According to r2SCAN + SOC, Nb$_{2}$V$_{3}$Mn (P6$_{3}$/mmc, #194) has a magnetic anisotropy constant of -0.80 MJ/m³ and a magnetic anisotropy energy of -0.44 meV per magnetic atom.